First-principles data

Ca2MnO4 (Cmce) | r²SCAN+U | effective mass of electrons along the crystallographic c axis: 0.31 m_0 | electron m* (∥ b): 0.31 m_0
Ta2W3 (R-3m), ε = -4.5% along [0001], all other strain components zero | LAK | DOS within ~0.2 eV of EF: 0.483 states/eV per atom
TbCd2 (P6/mmm) | r²SCAN | absorptive part of the interband relative permittivity at 3 eV: 11 | absorptive part of the interband relative permittivity at 5 eV: 7.8
Ba2Rh4InSn (P-3m1), Mössbauer hyperfine parameters of 119Sn | r²SCAN | tin isomer shift referenced to SnO2 or CaSnO3: 1.62 mm/s | quadrupole splitting ΔEQ of Sn: -1.10 mm/s | main component Vzz of the EFG tensor at Sn: 13.3 ×10²¹ V/m² | ηQ(Sn): 0.00
C16H8F4I2N2S (C2/c) | r²SCAN+rVV10 | distance between the nearest carbon and hydrogen atoms: 1.08 Å | distance between the nearest carbon and fluorine atoms: 1.34 Å | distance between the nearest carbon and nitrogen atoms: 1.34 Å | nearest-neighbour spacing d(C–C): 1.39 Å | distance between the nearest carbon and sulfur atoms: 1.75 Å | distance between the nearest carbon and iodine atoms: 2.10 Å
GeSe (R-3m) | r²SCAN+rVV10 | enthalpy of formation: -0.24 eV/atom; vs lab value: GeSe (Pnma): formation enthalpy = -50.3 kJ/mol (298.15 K, fluorine combustion calorimetry)
Zn3InAlS6 (R3m) | r²SCAN+D3(BJ) | lowest optical-branch frequency at the BZ center (negative for an imaginary mode): 33.52 cm-1
BiW2S4Cl3 (P312) | r²SCAN (remark: with spin-orbit coupling) | decomposition energy ΔEd (compound minus competing phases): 32 meV atom⁻¹
IrRhCo8 (P21/m), superlattice, 2/2 stacking | GGA-PBEsol | theoretical band-gap energy: 0.00 eV
Be4TeO7 (F-43m), (110) surface, ending in half a plane of Be2O4 over Be2TeO3 | r²SCAN | surface energy: 1.28 J m⁻²
MgCdSi2As4 (I-4) | r²SCAN, Reuss's bound at 300 K | BR (300 K, r2SCAN): 65.0 GPa
C4H4BrN2O3Rb (P21/c) | r²SCAN+rVV10 | ∂Eg/∂p: -13.4 meV/GPa | theoretical slope of Eg versus the natural logarithm of volume: 0.21 eV | theoretical rate of change of the minimum vertical gap with the natural logarithm of volume: 0.13 eV | B: 15.3 GPa
Ag2CuAl2 (Imm2), (010) surface, 7.5 Å film | GGA-PBEsol | DOS within ~0.2 eV of EF: 0.425 states/eV per atom
C24H12Br2O6 (P-1) | r²SCAN+rVV10 shifted to the HSE06 gap | refractive index (589 nm, 16° from c): 1.65 | principal refractive index at 589 nm (22° from a): 1.86 | refractive index at 589 nm nearly normal to the ac plane: 2.03
CuAuSn(110) surface (I4/mmm), half a plane of Cu termination above AuSn | r²SCAN | work function: 4.48 eV
Ga2SbP (I-42d) | HSE06 + SOC | 900 K thermoelectric power (TEP) without doping: -368 μV K⁻¹
VRh7 (P-6m2) | GGA-PBEsol | volume: 13.4 Å³/atom
MgZn2Se3 (Imm2) | G0W0 with spin-orbit coupling | theoretical band-gap energy: 3.13 eV
CdZn2HgSe3Te (Cm), ordering with Cm symmetry, 50% of pairs unlike | PET-OMat-S (machine-learned potential) | volume: 28.4 Å³/atom
CsCd4As3 (R-3m) | r²SCAN+rVV10 | CIELAB lightness L*: 64 | CIELAB a* (+ red, − green): 5 | b* value: -10 | colour coordinate C* (CIELAB): 11
Na3ScPu2Se6 (C2/m) | r²SCAN+rVV10 | valence band effective density of states Nv at 300 K: 1.2e+19 per cm³ | valence-band separation Ev1 − Ev2 within the VBM spin channel: 0.22 eV | energy separation between the spin-up and spin-down valence-band maxima: 1.33 eV
α-Li7VN4, T = 600 K | r²SCAN | κph: 3.2 W m-1 K-1 | lattice contribution to thermal conductivity in the isotopically pure limit: 3.2 W m-1 K-1 | lattice thermal conductivity at a crystallite size of 100 nm: 3.0 W m-1 K-1 | phonon thermal diffusivity: 0.77 mm²/s | volumetric heat capacity at constant volume: 4.10 MJ/(m³ K) | specific-heat-weighted anharmonic phonon linewidth in percent of frequency: 7.4
OsGaAl2 (P42/mnm) | r²SCAN | total magnetic moment per atom: 0.00 μB per atom
CsRbK2ZnSb2 (R3m) | HSE | theoretical Eg^dir: 1.398 eV